crystal, theory, remark, valence band offset Ev(bottom layer) − Ev(top layer) [eV]
MoTeS/PdS2 bilayer, r2SCAN+rVV10 with HSE06 band edges, this method failed a lab check: barrier for holes, -0.033
GeSe/TiNBr bilayer, r2SCAN+rVV10 with HSE06 band edges, "unreliable, as it has next to no gap; this method failed a lab check: barrier for holes", -1.288
MoTeS/HfSe2 bilayer, r2SCAN+rVV10 with HSE06 band edges, this method failed a lab check: barrier for holes, 0.341
HfNI/HfS2 bilayer, r2SCAN+rVV10 with HSE06 band edges, this method failed a lab check: barrier for holes, -1.645
WTe2 on MoSTe, r2SCAN+rVV10 with HSE06 band edges, this method failed a lab check: barrier for holes, -0.0462
MoTe2 on HfS2, r2SCAN+rVV10 with HSE06 band edges, this method failed a lab check: barrier for holes, -1.68
BiOCl on SnS2, r2SCAN+rVV10 with HSE06 band edges, this method failed a lab check: barrier for holes, 0.801